First-principles data

Formula; Space group; Method; Remark; Result
ZnB2O4; R-3, #148; r2SCAN+rVV10; no self-trapped carrier was found; self-trapping energy of the electron polaron 0.00 eV
SnInZnCu3O6; P-6c2, #188; DFT (r2SCAN); no self-trapped carrier was found; self-trapping energy of the electron polaron 0.00 eV
WLiCsO4; Cc, #9; DFT (r2SCAN); -; "self-trapping energy of the electron polaron 0.97 eV; depth of the electron polaron state below the conduction band minimum 2.61 eV; W-centered electron polaron level depth 2.61 eV"